crystal	space group	system	functional	remark	result	measured
triclinic TlC₆OF₅	P-1	electron transport	HSE06 + spin-orbit coupling	-	thermoelectric power at 300 K and a carrier density of 1e+18 cm⁻³ -449 μV K⁻¹; thermoelectric power at 300 K and a carrier density of 1e+19 cm⁻³ -255 μV K⁻¹; thermoelectric power at 300 K and a carrier density of 1e+20 cm⁻³ -93 μV K⁻¹; thermoelectric power at 300 K and a carrier density of 1e+21 cm⁻³ -21 μV K⁻¹	-
trigonal V₆CN₅	P-3m1	-	DFT-PBEsol	-	frequency of the lowest Γ-point optical mode (negative values denote imaginary frequencies) 108.8 cm^-1	-
orthorhombic KTlSeO₄	Cmcm	-	DFT (r2SCAN)	-	formation energy relative to the convex hull 10 meV per atom; cohesive energy per atom 3.62 eV atom⁻¹; D_calc 4.89 g/cm3; formation energy E_f calculated with spin–orbit coupling (SOC) -1.191 eV atom⁻¹	-
tetragonal HfPdCu	I4mm	-1.5% biaxial strain parallel to (110), zero out-of-plane strain	DFT-PBEsol	-	near-Fermi-level density of states (DOS, window half-width ≈ 0.2 eV) 0.392 states/eV per atom; mean Fermi speed 4.971 10⁵ m/s; energy relative to the unstrained structure 9.898 meV per atom; average in-plane stress (tensile positive) -7.050 GPa	-
tetragonal Sr₂ScAu₃Sn₄	P-4m2	119Sn Mössbauer spectrum	DFT (r2SCAN)	-	⟨δ⟩ relative to CaSnO₃ or SnO₂ 1.99 mm/s	-
orthorhombic Mg₂Pt₅Ga	Pbam	point defect V_Pt×, 2b site (0, 0, 0.5), under Pt-rich conditions	DFT (r2SCAN)	-	formation energy 1.40 eV	-
monoclinic Y₃Si₃O₁₀F	P2₁/c	-	DFT (r2SCAN)	-	E_form -3.56 eV atom⁻¹	-
monoclinic CaYAu₂Zn₂	C2/m	-	DFT-PBEsol	-	calculated band-gap energy 0.00 eV	-
monoclinic libethenite (Cu₂(PO₄)(OH))	-	-	r2SCAN+U	-	formation energy relative to the convex hull 0.0 meV per atom; D_calc 4.00 g/cm3	Cu2(PO4)(OH) (libethenite, Pnnm): density = 3.972 g/cm³ (X-ray density)
Ruddlesden-Popper Sr₂TiO₄	-	-	DFT (r2SCAN)	-	hole polaron level above the VBM 1.59 eV; self-trapping energy of the hole polaron 0.525 eV	-
monoclinic K₂TlAcO₄	P2/m	-	DFT (r2SCAN)	-	E_form -1.92 eV atom⁻¹	-
Bi₂Te₃(0001) (R-3m) covered by LaAlO₃(01-12) (R-3c)	-	-	r2SCAN+rVV10	-	shortest nearest-neighbor distance across the interface 2.05 Å	-
diamond-cubic Ge	Fd-3m	Si on Ge's site next to interstitial F	DFT (r2SCAN)	-	Eb (Si_Ge× + Fᵢ• -> (Si_Ge-Fᵢ)•, energy cost of separating the pair) 0.38 eV; Eb (Si_Ge× + Fᵢ′ -> (Si_Ge-Fᵢ)′, energy cost of separating the pair) 0.32 eV	-
orthorhombic Sr₂RuO₅	Pnma	-	DFT (r2SCAN)	-	modulus of rigidity (G) 50 GPa; Young's modulus E 129 GPa	-
rhombohedral HfTa(PO₄)₃	R3c	-	DFT (r2SCAN)	-	bulk modulus 82.3 GPa	-
trigonal CdSn₂Se₂Te	P3m1	biaxially strained by +1.5% in the (0001) plane	DFT-PBEsol	-	near-Fermi-level density of states (DOS, window half-width ≈ 0.2 eV) 0.051 states/eV per atom; energy relative to the unstrained structure 2.429 meV per atom; average in-plane stress (tensile positive) 1.038 GPa	-
monoclinic Sr₂PdIn₃	Cm	-	DFT (r2SCAN)	-	wavelength of the dip in reflectivity 400 nm; reflectivity at the dip 48 %	-
monoclinic Y₆AsBi₃Sb₂	C2	-	hybrid DFT (HSE06)	-	near-Fermi-level density of states (DOS, window half-width ≈ 0.4 eV) 0.106 states/eV per atom	-
Pm-3m VRh3(100) on R-3m YOF(0001)	-	-	r2SCAN+rVV10 with HSE06 band edges	this method failed a lab check: a barrier's change between two metals on one substrate	ΦBn 2.47 eV; ΦBp 4.19 eV	-
LaPtBN	P4/nmm	-	DFT (r2SCAN)	-	mean imaginary dielectric constant ε₂ due to interband transitions at wavelengths of 800 to 2500 nm 16	-
β-Al0.75In0.25GaO3/β-In0.25Ga1.75O3 on β-Al0.75In0.25GaO3(−201)	-	-	a dielectric-dependent hybrid + spin-orbit coupling	this method failed a lab check: barrier for holes	valence band offset Ev(β-Al₀.₇₅In₀.₂₅GaO₃) − Ev(β-In₀.₂₅Ga₁.₇₅O₃) -0.109 eV	-
tetragonal ZnIn₂GeN₄	I-42m	-	DFT (r2SCAN)	-	electron Fröhlich parameter αe 0.265; polaronic binding energy of a conduction electron 20 meV; electron polaron effective mass 0.10 m₀; Frohlich coupling strength for holes 0.785; hole polaron binding energy 58 meV; mean LO phonon frequency ωLO 73 meV	-
orthorhombic La₃BO₃N₂	Pnma	at 300 kelvin	DFT (r2SCAN)	-	phonon frequency at 50% of cumulative κ_lat (grain size 100 nm) 71 cm^-1; phonon frequency at 90% of cumulative κ_lat (grain size 100 nm) 269 cm^-1	-
tetragonal AgHg₂GaTe₄	I-42m	-	r2SCAN+rVV10	-	modulus of rigidity (G) 15 GPa; Young's modulus E 41 GPa	-